Calculated properties

We ran r²SCAN on Dy3CuSnSe7 (space group P63) (remark: without LO-TO splitting) and found that its highest phonon wavenumber at q = 0 (without LO–TO splitting) is 260 cm^-1.

We ran r2SCAN+rVV10 on the (001) surface plane of monoclinic SbS2 (space group C2/m, No. 12) (Sb termination above S) and found that its surface energy γ is 0.26 J/m2.

When tetragonal Sr2Rh4IrSn3 (space group P-4m2, No. 115) is calculated with r²SCAN, the Sr 4d PDOS at E_F (states/eV/Sr atom) is 0.34, the Rh 4d PDOS at E_F (states/eV/Rh atom) is 0.57, the Ir 5d PDOS at E_F (states/eV/Ir atom) is 1.55, the Sn 5s PDOS at E_F (states/eV/Sn atom) is 0.065 and the Sn 5p PDOS at E_F (states/eV/Sn atom) is 0.30.

We ran r²SCAN on triclinic ZnSnP2O7 (space group P-1, No. 2) and found that its formation energy relative to the convex hull is 52 meV per atom, its cohesive energy per atom is 4.93 eV per atom, its ρ is 3.78 g cm⁻³ and its DFT+SOC formation energy is -2.069 eV per atom.

We ran r2SCAN+rVV10 on Cs2ReI4Cl2 (space group C2/m) and found that its cesium 5p occupation number per atom is 6.0, its occupied Cs 5p band centre relative to the VBM is -7.37 eV, its rhenium 5d occupation number per atom is 5.3, its occupied Re 5d band centre relative to the VBM is -2.73 eV, its iodine 5p occupation number per atom is 5.4 and its occupied I 5p band centre relative to the VBM is -1.64 eV.

When trigonal Ba3SrNb2O9 (space group P-3m1, No. 164) is calculated with SCAN0, the calculated largest gap near E_F is 5.534 eV and the calculated electronic gap between occupied and empty levels is 5.534 eV.

We ran HSE on holes in hexagonal LiSmGe (space group P-62m, No. 189) and found that its (PF/τ)_max (600 K) is 27 ×10¹⁰ W/(m K² s) and its (PF/τ)_max (900 K) is 47 ×10¹⁰ W/(m K² s).

When Sr2BiTe (space group Cmcm) is calculated with r2SCAN+rVV10, the spectral reflectance R(λ) at 450 nm is 33 %, the spectral reflectance R(λ) at 550 nm is 30 %, the spectral reflectance R(λ) at 633 nm is 31 % and the spectral reflectance R(λ) at 650 nm is 32 %.

When monoclinic tantalum trisulfide (space group C2/m, No. 12) is calculated with r2SCAN+rVV10, the visible light transmission (VLT) through a 10 nm film is 59 %, the spectral width of the indefinite-permittivity range is 0.63 eV and the average interband dielectric loss factor ε″ over the 800–2500 nm band is 2.3.

We ran r²SCAN on the fluorine-carbon pair (F(i)–C(O)) in bixbyite indium(III) oxide (remark: C_O–F_i(+3) can rearrange into a lower defect; C_O–F_i(+3) may not be converged; C_O–F_i(+2) can rearrange into a lower defect) and found that its charge-state transition level (+3/+2) referenced to the VBM is 1.27 eV.

We ran HSE on the fluorine-tellurium pair (F(i)–Te(Si)) in diamond cubic silicon (space group Fd-3m, No. 227) and found that its charge-state transition level (+1/0) referenced to the VBM is 1.12 eV and its charge-state transition level (+1/0) under the CBM is 0.02 eV.

We ran r²SCAN on Ba2NiSn6 (space group P-3m1) and found that its imaginary part of the interband dielectric function at 3 eV is 16 and its imaginary part of the interband dielectric function at 5 eV is 6.2.

We ran r2SCAN+rVV10 shifted to the HSE06 gap on triclinic C10H17NO5S (space group P-1, No. 2) and found that its long-wavelength refractive index is 1.59, its ε_∞ is 2.54, its real part of the complex refractive index at 589 nm is 1.61, its double refraction at long wavelengths is 0.046, its Δn(589 nm) is 0.048 and its Abbe no. is 70.

When monoclinic Y3Ru2Zn4 (space group C2/m, No. 12) is calculated with r²SCAN, the average volume per atom is 19.3 Å³/atom.

We ran r²SCAN on Ca2V2O7 (space group C2/m) (remark: without LO-TO splitting) and found that its highest phonon wavenumber at q = 0 (without LO–TO splitting) is 937 cm^-1.

We ran r2SCAN+rVV10 on Fr2CaI2Cl2 (space group I4/mmm) and found that its magnitude of e²qQ/h at the Cl site is 8.49 MHz and its frequency of the uppermost Cl NQR line is 4.27 MHz.

When a hexagonal BN (0001)/CeO2 (111) stack is calculated with r2SCAN+rVV10 with HSE06 band edges, the band offset VBM(film) − VBM(substrate) is 1.29 eV and the band offset CBM(film) − CBM(substrate) is 3.33 eV.

When monoclinic Fe2GeI8 (space group C2/m, No. 12) is calculated with r2SCAN+U+rVV10, the occupied I 5p band centre relative to the VBM is -1.76 eV.

When triclinic C11H11N3S2 (space group P-1, No. 2) is calculated with r2SCAN+rVV10, the formation energy is -0.02 eV per atom.

When Ti2AlSi2 (space group P4/mbm) is calculated with r²SCAN, the total magnetic moment per atom is 0.19 μB per atom.

When monoclinic TlCu3Se2 (space group C2/m, No. 12) is calculated with r2SCAN with spin–orbit coupling (remark: The undoped crystal's own electrons and holes change the coefficient by 10 μV/K or more up to 10¹⁹ per cm³ at 300 K, up to 10²⁰ at 600 K and up to 10²⁰ at 900 K, and the second set's often at heavier doping and lower temperature too. Those values, of which some even have their sign reversed, hang on the gap, and on giving electrons and holes the same relaxation time. r2SCAN usually makes a gap too narrow. HSE06 gives these bands a gap of 0.62 eV), the thermoelectric power of the undoped crystal along its lowest-resistivity direction at 300 K is 156 uV/K, the thermoelectric power of the undoped crystal along its lowest-resistivity direction at 600 K is 62 uV/K, the thermoelectric power of the undoped crystal along its lowest-resistivity direction at 900 K is 25 uV/K, the intrinsic S at T = 300 K along the principal axis with the second-largest σ is -400 uV/K, the intrinsic S at T = 600 K along the principal axis with the second-largest σ is -265 uV/K and the intrinsic S at T = 900 K along the principal axis with the second-largest σ is -205 uV/K.

When half-Heusler HfIrSb (space group F-43m, No. 216) is calculated with r²SCAN, the formation energy relative to the convex hull is 0.0 meV per atom, the cohesive energy per atom is 6.39 eV per atom, the ρ is 13.09 g cm⁻³ and the DFT+SOC formation energy is -1.039 eV per atom.

When C9H7N3OTe (space group P-1) is calculated with rVV10, the directionally averaged hole effective mass (harmonic mean) is 1.875 m_0, the Hill shear modulus is 4.51 GPa, the Hill-averaged Young's modulus is 12.26 GPa and the ν_H is 0.358.

When CrCo5 (space group Cmmm) is calculated with GGA-PBEsol (remark: doubtful), the electronic DOS in a window of about ±0.2 eV centered on the Fermi energy is 1.335 states/eV per atom, the spin polarization P close to the Fermi level is -36.01 % and the maximum spin magnetic moment on a single atom is 1.503 μB.

We ran r2SCAN+rVV10 shifted to the HSE06 gap on monoclinic Rb3Tm2PuS6 (space group C2/m, No. 12) and found that its n (λ = 589 nm, E nearly ⊥ ab) is 2.04, its refractive index at 589 nm for light polarized at 4° to a is 2.18 and its refractive index n_b at 589 nm is 2.18.

When monoclinic tin ditelluride (space group P21/c, No. 14) is calculated with HSE06+D3(BJ), the calculated smallest direct gap is 1.199 eV.

We ran HSE on monoclinic Mg2Bi2O7 (space group C2/m, No. 12) and found that its average volume per atom is 14.7 Å³/atom.

When trigonal CsKNpCl6 (space group P-31c, No. 163) is calculated with r2SCAN+rVV10 shifted to the HSE06 gap, the photon energy at which the direct absorption coefficient reaches 1 μm⁻¹ is 3.63 eV, the calculated onset–gap separation (E_onset − E_gap) is 0.06 eV, the photon energy at which the direct absorption coefficient reaches 10 μm⁻¹ is 5.00 eV, the α at 589 nm (direct transitions only) is 0.00 per μm and the ideal solar cell efficiency for a 0.5 μm thick absorber with direct absorption only is 0.5 %.

We ran r2SCAN+rVV10 on amorphous C42N28Si25H5 at 2.903 g/cm³ (remark: a learned potential made the glass; the alloy has partly unmixed) and found that its harmonic c_V at 500 K is 1.07 J/(g K) and its harmonic c_V at 600 K is 1.18 J/(g K).

When monoclinic KIn2GaBr4 (space group P2/m, No. 10) is calculated with r2SCAN+rVV10, the occupied Ga 4s band centre relative to the VBM is -3.85 eV, the gallium 4p occupation number per atom is 0.9, the bromine 4p occupation number per atom is 5.4 and the occupied Br 4p band centre relative to the VBM is -2.90 eV.

We ran r²SCAN on trigonal B3N2As (space group P3m1, No. 156) (8 GPa) and found that its ρλ along the c-axis is 44.00 10⁻¹⁶ Ω m².

When MgTiSiO5 (space group P1) is calculated with r²SCAN, the ⟨V_Bader⟩(Mg) is 5.3 Å³, the ⟨V_Bader⟩(Ti) is 6.7 Å³, the ⟨V_Bader⟩(Si) is 2.8 Å³ and the ⟨V_Bader⟩(O) is 14.0 Å³.